DFT results

CsYHgSe3 in Cmcm; PBEsol; volume of the unit cell (Z = 4): 730.4 Å³
AuCu4 in I4/m; WC; volume of the unit cell: 126.1 Å³; number of atoms in the cell: 10